Simulation summary

Within HSE, CoCrO4 [Cmcm] is found to have a volume of the conventional unit cell of 289.4 Å³, a number of atoms in the cell of 24 and a volume per atom of 12.06 Å³.
Within HSE, Cu<sub>3</sub>MgNi<sub>4</sub>V<sub>16</sub>O<sub>48</sub> [C2] is found to have a volume of the conventional unit cell of 1907 Å³ and a number of atoms in the cell of 144.